Computed values

G0W0+BSE gives CaZn7O8 in P3m1 a n$_{BSE}$(589 nm) of 2.073.
HSE06+BSE predicts that monoclinic Cl2 F1 Pb1 Tl1 in #11 has a n$_{BSE}$(589 nm) of 2.343.
HSE06+BSE predicts that Bi$_{2}$ScAlO$_{6}$ in R3 has a n$_{BSE}$(589 nm) of 2.596.
G0W0+BSE gives wolframite-type gallium orthotantalate (+1.2% equibiaxial strain in (001)) a n$_{BSE}$(589 nm) of 2.193.
HSE06+BSE gives Li$_{3}$RhH$_{6}$ in C2/m a n$_{BSE}$(589 nm) of 2.384.
HSE06+BSE predicts that Sr$_{2}$ZrHfO$_{6}$ in Fm$\bar{3}$m (constrained to the Sr$_{2}$ZrTiO$_{6}$ lattice) has a n$_{BSE}$(589 nm) of 2.083.